DFT results

At the PBEsol level, Au2PtPdCa4P4 (No. 44) shows a conventional cell volume of 478.0 Å³ and a number of atoms in the cell of 24.

According to r2SCAN, Heusler VFe2Si has a conventional cell volume of 178.4 Å³ and a number of atoms in the cell of 16.

According to PBE, Pd2Si (Fm-3m) has a conventional cell volume (Z = 4) of 188.1 Å³ and a volume per atom of 15.68 Å³.

According to HSE06, Rh2B3 (rhodium boride) (No. 194) has a conventional cell volume (10 atoms) of 95.97 Å³.

At the r2SCAN level, Hf3SbN (No. 221) shows a conventional cell volume of 87.96 Å³ and a number of formula units Z of 1.

According to r2SCAN, the Mn-Co compound MnCo8 (No. 139) has a conventional cell volume of 200.7 Å³ and a number of formula units Z of 2.

According to r2SCAN, La6CuAg5 (Cmmm) has a conventional cell volume (24 atoms) of 652.3 Å³.

According to r2SCAN, the Ti-Ta-Mo compound Ti2Ta2Mo (No. 12) has a conventional cell volume (10 atoms) of 170.6 Å³ and a volume per atom of 17.06 Å³.

At the PBEsol level, SrNiCuSi (strontium nickel copper silicide) (No. 186) shows a conventional cell volume (8 atoms) of 147.9 Å³ and a volume per atom of 18.49 Å³.

At the GAM level, the Y-Co-In compound Y2CoIn8 (No. 123) shows a conventional cell volume of 263.1 Å³ and a number of atoms in the cell of 11.

According to PBEsol, the Ti-Mo compound Ti4Mo3 (No. 8) has a conventional cell volume (14 atoms) of 219.7 Å³.

At the PBEsol level, Fr2LiTl3Cl6 (francium lithium thallium chloride) (No. 38) shows a conventional cell volume (Z = 2) of 860.2 Å³.

According to LDA, the Mo-Ru-Co compound MoRuCo4 (No. 216) (remark: doubtful) has a conventional cell volume (Z = 4) of 265.5 Å³.

According to vdW-DF3-opt2, the Th-Rh compound Th7Rh3 (No. 186) has a conventional cell volume of 537.0 Å³ and a number of formula units Z of 2.

According to PBEsol, the Hf-Zr-W-Mo compound HfZrW2Mo2 (No. 44) has a conventional cell volume of 214.2 Å³ and a number of formula units Z of 2.

At the PBEsol level, the Ni-Au-In-Bi compound Ni10Au2In3Bi (No. 47) shows a conventional cell volume (16 atoms) of 218.4 Å³.

According to vdW-DF3-opt2, Cr3C2 (Pnma) has a conventional cell volume (Z = 4) of 172.6 Å³.

According to LDA, the Ti-Ru-Cu compound TiRuCu4 (No. 216) has a conventional cell volume (24 atoms) of 287.0 Å³.

At the PBE+U level, In2NiF5 (indium nickel fluoride) (No. 63) shows a conventional cell volume (Z = 4) of 477.8 Å³ and a volume per atom of 14.93 Å³.

According to HSE06, Ba2Mg4SbAsBi2 (No. 8) has a conventional cell volume of 635.5 Å³ and a number of formula units Z of 2.

At the r2SCAN level, L12 Al3Nb shows a conventional cell volume (Z = 1) of 62.75 Å³.

At the HSE06 level, MoSi5Sn6 (No. 156) shows a conventional cell volume (Z = 1) of 332.8 Å³ and a volume per atom of 27.73 Å³.

According to vdW-DF, the Mg-Nb-Ru-Al compound MgNbRuAl (No. 216) has a conventional cell volume (16 atoms) of 260.0 Å³.

At the r2SCAN level, CsAs3F10 (No. 8) shows a conventional cell volume of 559.4 Å³ and a number of formula units Z of 2.